formula & symmetry & functional & result \\
\hline
Nb3O5 & P1, #1 & DFT (PBEsol) & volume of the unit cell 188.2 Å³; number of atoms in the cell 16 \\
millerite (NiS) & R3m & OFR2 & volume of the unit cell (hexagonal axes, 18 atoms) 242.5 Å³ \\
GaAuZr & F-43m, #216 & rSCAN & volume of the unit cell (Z = 4) 245.6 Å³ \\
ferric oxide & I212121, #24 & r2SCAN+U & volume of the unit cell (Z = 16) 878.4 Å³ \\
WMoGe2Si2 & Cm & PET-OMat-S (machine-learned potential) & volume of the unit cell (12 atoms) 173.9 Å³ \\
MoRe2S4SeTe & Cm, #8 & r2SCAN+D3(BJ) & volume of the unit cell 350.2 Å³; number of atoms in the cell 18; volume per atom 19.45 Å³ \\
La4S2Br3 & P-3m1, #164 & r2SCAN+rVV10 & volume of the unit cell 258.9 Å³; number of atoms in the cell 9; volume per atom 28.77 Å³ \\
Al3Gd2 & Fdd2, #43 & DFT (r2SCAN) & volume of the unit cell (Z = 8) 918.0 Å³ \\
YbRuIn2 & Cmcm & MACE-MPA-0 (machine-learned potential) & volume of the unit cell (Z = 4) 356.7 Å³ \\
Ga2NiNd & Cmmm, #65 & DFT (PBE) & volume of the unit cell 308.6 Å³; number of formula units Z 4 \\
Th2Mg2C3 & I213 & r2SCAN+rVV10 & volume of the unit cell 498.1 Å³; number of atoms in the cell 28 \\
Sc3InN2As2 & P3m1, #156 & r2SCAN-L & volume of the unit cell 164.5 Å³; number of formula units Z 1; volume per atom 20.56 Å³ \\
Mo2VNb5 & C2, #5 & hybrid DFT (HSE06) & volume of the unit cell 265.9 Å³; number of formula units Z 2 \\
NaIO2F2 & Cmcm, #63 & DFT (r2SCAN) & volume of the unit cell (24 atoms) 373.0 Å³ \\
Co4Fe3Ni & P-4m2 & MACE-MPA-0 (machine-learned potential) & volume of the unit cell 91.14 Å³; number of atoms in the cell 8 \\
Sc2Te2Se & Fddd, #70 & r2SCAN+rVV10 & volume of the unit cell 2212 Å³; number of atoms in the cell 80 \\
GeP3 & R-3m & DFT (r2SCAN) & volume of the unit cell (hexagonal axes) 436.3 Å³; number of atoms in the cell 24; volume per atom 18.18 Å³ \\
IrBaLiH6 & F-43m, #216 & DFT (r2SCAN) & volume of the unit cell (Z = 4) 456.8 Å³ \\
ZrLaKO4 & P-421m, #113 & DFT (r2SCAN) & volume of the unit cell (28 atoms) 449.7 Å³; volume per atom 16.06 Å³ \\
Y2La4Ge3Se3 & Cm, #8 & PET-OMAD-S (machine-learned potential) & volume of the unit cell 657.9 Å³; number of formula units Z 2 \\
ZnKRbO2 & I4mm, #107 & DFT (LDA) & volume of the unit cell (10 atoms) 201.6 Å³; volume per atom 20.16 Å³ \\
GaAl2As3 & P3m1 & PBE+D3 & volume of the unit cell 139.2 Å³; number of atoms in the cell 6 \\
AlInS2 & Cm, #8 & MACE-MPA-0 (machine-learned potential) & volume of the unit cell 427.6 Å³; number of formula units Z 4; volume per atom 26.72 Å³ \\
C10H4F2O2Te & Pnma, #62 & rVV10 & volume of the unit cell 914.8 Å³; number of atoms in the cell 76 \\
AuNi & P-6m2, #187 & DFT (PBEsol) & volume of the unit cell 28.00 Å³; number of atoms in the cell 2 \\
Hg2PdZr & P4/mmm, #123 & AM05 & volume of the unit cell (4 atoms) 75.21 Å³ \\
Al3BP3Sb & P3m1, #156 & PET-OMat-S (machine-learned potential) & volume of the unit cell (8 atoms) 162.2 Å³ \\
TiZrCaSrO6 & F-43m, #216 & PET-OMat-S (machine-learned potential) & volume of the unit cell 525.2 Å³; number of formula units Z 4 \\
Si3Ge5 & P-43m, #215 & GFN1-xTB (tight binding) & volume of the unit cell 187.3 Å³; number of atoms in the cell 8 \\
TaTi3N & Pm-3m, #221 & r2SCAN+SOC & volume of the unit cell 72.05 Å³; number of atoms in the cell 5 \\
Cr2AsP3 & Pm, #6 & DFT (r2SCAN) & volume of the unit cell 94.62 Å³; number of formula units Z 1; volume per atom 15.77 Å³ \\
Ni3Fe5 & R32, #155 & DFT (PBEsol) & volume of the unit cell (hexagonal axes) 268.0 Å³; number of formula units Z 3; volume per atom 11.16 Å³ \\